formula	space group	method	result
BaNi4Sn12	Im-3	r²SCAN	energy above the ground-state hull 43 meV/atom; cohesive energy (E_coh) 3.69 eV atom⁻¹; Fermi-level density of states 0.45 per eV per atom; bare electronic specific heat coefficient γ 18.2 mJ/(mol K²); crystallographic density Dx 7.52 g/cm3; formation enthalpy with spin-orbit coupling -0.177 eV atom⁻¹
BaYNiS3	Cmcm	r²SCAN	energy above the ground-state hull 36 meV/atom; cohesive energy (E_coh) 5.19 eV atom⁻¹; Fermi-level density of states 0.21 per eV per atom; bare electronic specific heat coefficient γ 3.06 mJ/(mol K²); crystallographic density Dx 4.60 g/cm3
NbFe2Pt8	C2/m	r²SCAN	energy above the ground-state hull 37 meV/atom; cohesive energy (E_coh) 5.98 eV atom⁻¹; Fermi-level density of states 0.66 per eV per atom; bare electronic specific heat coefficient γ 17.2 mJ/(mol K²); crystallographic density Dx 17.72 g/cm3; formation enthalpy with spin-orbit coupling -0.401 eV atom⁻¹
Y3Ni4Sn4	Immm	r²SCAN	energy above the ground-state hull 93 meV/atom; cohesive energy (E_coh) 4.53 eV atom⁻¹; Fermi-level density of states 0.66 per eV per atom; bare electronic specific heat coefficient γ 17.2 mJ/(mol K²); crystallographic density Dx 7.16 g/cm3; formation enthalpy with spin-orbit coupling -0.529 eV atom⁻¹
CmSbS	P4/nmm	r²SCAN	energy above the ground-state hull 18 meV/atom; cohesive energy (E_coh) 4.65 eV atom⁻¹; Fermi-level density of states 0.07 per eV per atom; bare electronic specific heat coefficient γ 0.20 ×10⁻⁴ k_B/K per atom; crystallographic density Dx 8.97 g/cm3; total moment μ_tot 0.00 μB per formula unit
Y2ScZrAs4	P2/m	r²SCAN	energy above the ground-state hull 11 meV/atom; cohesive energy (E_coh) 5.31 eV atom⁻¹; Fermi-level density of states 0.23 per eV per atom; bare electronic specific heat coefficient γ 4.32 mJ/(mol K²); crystallographic density Dx 5.70 g/cm3
ScCoSi2	Cmcm	r²SCAN	energy above the ground-state hull 34 meV/atom; cohesive energy (E_coh) 5.21 eV atom⁻¹; Fermi-level density of states 0.23 per eV per atom; bare electronic specific heat coefficient γ 2.20 mJ/(mol K²); crystallographic density Dx 4.85 g/cm3
Ba2Zn3Al5	P-4m2	r²SCAN	energy above the ground-state hull 30 meV/atom; cohesive energy (E_coh) 2.90 eV atom⁻¹; Fermi-level density of states 0.45 per eV per atom; bare electronic specific heat coefficient γ 10.6 mJ/(mol K²); crystallographic density Dx 4.42 g/cm3
CoRh6Pt	C2/m	r²SCAN	energy above the ground-state hull 35 meV/atom; cohesive energy (E_coh) 5.38 eV atom⁻¹; Fermi-level density of states 1.23 per eV per atom; bare electronic specific heat coefficient γ 23.12 mJ/(mol K²); crystallographic density Dx 13.23 g/cm3; formation enthalpy with spin-orbit coupling -0.001 eV atom⁻¹
LaAg3In2	C2/m	r²SCAN	energy above the ground-state hull 12 meV/atom; cohesive energy (E_coh) 3.22 eV atom⁻¹; Fermi-level density of states 0.34 per eV per atom; bare electronic specific heat coefficient γ 4.86 mJ/(mol K²); crystallographic density Dx 8.48 g/cm3
CeHo5N6	C2/m	r²SCAN	energy above the ground-state hull 11 meV/atom; Fermi-level density of states 0.26 per eV per atom; bare electronic specific heat coefficient γ 7.4 mJ/(mol K²); crystallographic density Dx 10 g/cm3
Ti2Pd8Zn	C2/m	r²SCAN	energy above the ground-state hull 90 meV/atom; cohesive energy (E_coh) 4.49 eV atom⁻¹; Fermi-level density of states 0.59 per eV per atom; bare electronic specific heat coefficient γ 15.2 mJ/(mol K²); crystallographic density Dx 10.25 g/cm3
ScMg4	I4/mmm	r²SCAN	energy above the ground-state hull 4 meV/atom; cohesive energy (E_coh) 2.20 eV atom⁻¹; Fermi-level density of states 0.50 per eV per atom; bare electronic specific heat coefficient γ 5.95 mJ/(mol K²); crystallographic density Dx 2.06 g/cm3
Sc8IrGa3	P63mc	r²SCAN	energy above the ground-state hull 0.0 meV/atom; cohesive energy (E_coh) 4.65 eV atom⁻¹; Fermi-level density of states 0.12 per eV per atom; bare electronic specific heat coefficient γ 3.2 mJ/(mol K²); crystallographic density Dx 5.14 g/cm3; formation enthalpy with spin-orbit coupling -0.657 eV atom⁻¹
Ni2TaGa	P63/mmc	r²SCAN	energy above the ground-state hull 0.0 meV/atom; cohesive energy (E_coh) 5.43 eV atom⁻¹; Fermi-level density of states 0.57 per eV per atom; bare electronic specific heat coefficient γ 5.36 mJ/(mol K²); crystallographic density Dx 11.51 g/cm3; formation enthalpy with spin-orbit coupling -0.404 eV atom⁻¹
BaNiSn	Pnma	r²SCAN	energy above the ground-state hull 79 meV/atom; cohesive energy (E_coh) 3.80 eV atom⁻¹; Fermi-level density of states 0.66 per eV per atom; bare electronic specific heat coefficient γ 4.68 mJ/(mol K²); crystallographic density Dx 6.14 g/cm3; formation enthalpy with spin-orbit coupling -0.488 eV atom⁻¹